DFT results

According to r2SCAN+rVV10, an orthorhombic Ru2Si(001)/hexagonal Tb(10-10) stack has a work of separation of 3.92 J/m², a shortest distance across of 2.62 Å and a contact potential of 1.33 eV.

According to r2SCAN+rVV10, a ReO3-type ScF3(110)/TiO2(112) [I4_1/amd] stack has a work of separation of 1.44 J/m², a shortest distance across of 1.95 Å and an interface dipole of 0.890 eV.

According to r2SCAN+rVV10, a cubic CaO(100)/α-NaFeO2-type KBiS2(11-20) stack has a work of separation of 0.44 J/m², a shortest distance across of 2.94 Å and an interface dipole of -0.15 eV.

According to r2SCAN+rVV10, Cmcm ZrSi(001) on Pm-3m NdB6(111) has a work of separation of 2.01 J/m², a shortest distance across of 1.99 Å and a contact potential of -0.38 eV.

At the r2SCAN+rVV10 level, R-3m Bi3Se4(0001) on Pnnm PtO2(110) (remark: this method failed a lab check: work of separation) shows a work of separation of 1.35 J/m².

At the r2SCAN+rVV10 level, a cubic YZn(100)/trigonal InSiTe3(0001) stack (remark: this method failed a lab check: work of separation) shows a work of separation of 2.07 J/m².

At the r2SCAN+rVV10 level, a cubic In2O3(110)/polar orthorhombic ZrO2(110) stack shows a work of separation of 3.01 J/m², a shortest distance across of 2.07 Å and an interface dipole of -0.16 eV.

At the r2SCAN+rVV10 level, a monoclinic HfTe3(001)/cubic FeS2(100) stack (remark: this method failed a lab check: work of separation) shows a work of separation of 0.479 J/m².

At the r2SCAN+rVV10 level, a hexagonal WC(10-11)/α-Co2Si(100) stack shows a work of separation of 5.38 J/m², a shortest distance across of 1.87 Å and a contact potential of -0.223 eV.

According to r2SCAN+rVV10, P21/m Nb2Se3(10-1) on Fm-3m PbTe(100) (remark: this method failed a lab check: work of separation) has a work of separation of 0.41 J/m².

At the r2SCAN+rVV10 level, P63/mmc PdTe(10-10) on Fd-3m ZnGa2O4(110) (remark: this method failed a lab check: work of separation) shows a work of separation of 0.903 J/m².

According to r2SCAN+rVV10, Fm-3m NaBr(100) on Fm-3m GeTe(100) has a work of separation of 0.369 J/m², a shortest distance across of 3.25 Å and an interface dipole of -0.363 eV.